At the hybrid DFT (HSE06) level, Ba4Ta2O9 [P-3c1] shows a theoretical minimum vertical gap between the valence and conduction bands of 5.33 eV, a theoretical band gap with SOC of 5.20 eV and a theoretical SOC-corrected minimum direct gap of 5.33 eV.
According to hybrid DFT (HSE06), Yb2NiRuO6 [C2/m] has a theoretical minimum vertical gap between the valence and conduction bands of 1.77 eV.
At the hybrid DFT (HSE06) level, CaCu2F6 [#139] shows a theoretical minimum vertical gap between the valence and conduction bands of 4.05 eV.
According to hybrid DFT (HSE06), Rb3Br2Cl [#71] has a theoretical minimum vertical gap between the valence and conduction bands of 5.66 eV, a theoretical band gap with SOC of 5.50 eV and a theoretical SOC-corrected minimum direct gap of 5.50 eV.
According to hybrid DFT (HSE06), CaPdO3 [P21/m] has a theoretical minimum vertical gap between the valence and conduction bands of 2.25 eV and a theoretical band gap with SOC of 1.77 eV.
At the hybrid DFT (HSE06) level, Sr2CoWO6 [C2/m] shows a theoretical minimum vertical gap between the valence and conduction bands of 3.36 eV and a theoretical band gap with SOC of 3.17 eV.
According to hybrid DFT (HSE06), LuMoO4 [#2] has a theoretical minimum vertical gap between the valence and conduction bands of 2.04 eV.
At the hybrid DFT (HSE06) level, GeSb4Se7 [#164] shows a theoretical minimum vertical gap between the valence and conduction bands of 0.39 eV, a theoretical band gap with SOC of 0.27 eV and a theoretical SOC-corrected minimum direct gap of 0.27 eV.
According to hybrid DFT (HSE06), Na2InPuBr6 [R3] has a theoretical minimum vertical gap between the valence and conduction bands of 2.74 eV.
At the hybrid DFT (HSE06) level, Mg4B6O12S [#217] shows a theoretical minimum vertical gap between the valence and conduction bands of 7.29 eV and a theoretical band gap with SOC of 7.28 eV.
According to hybrid DFT (HSE06), ordered Mg0.75Cd0.25Po [#215] has a theoretical minimum vertical gap between the valence and conduction bands of 1.42 eV, a theoretical band gap with SOC of 0.61 eV and a theoretical SOC-corrected minimum direct gap of 0.61 eV.
At the HSE06, corrected for spin-orbit coupling level, PbCl2-type ThS2 [Pnma] shows a theoretical minimum vertical gap between the valence and conduction bands of 1.67 eV.
According to hybrid DFT (HSE06), Ca3ZnCoO6 [#15] has a theoretical minimum vertical gap between the valence and conduction bands of 2.90 eV.
According to hybrid DFT (HSE06), ordered Mg0.75Zn0.25O [#221] has a theoretical minimum vertical gap between the valence and conduction bands of 5.29 eV.
According to DFT (r2SCAN), Fr2TlEuF6 [#225] has a theoretical minimum vertical gap between the valence and conduction bands of 0.67 eV and a theoretical band gap with SOC of 0.60 eV.
At the hybrid DFT (HSE06) level, K2Li2ThTe4 [#12] shows a theoretical minimum vertical gap between the valence and conduction bands of 2.00 eV, a theoretical band gap with SOC of 1.80 eV and a theoretical SOC-corrected minimum direct gap of 1.80 eV.